{"compound": "RbGe3TaO9", "space_group": "P-6c2", "method": "HSE06 hybrid DFT", "computed least direct gap [eV]": 5.71}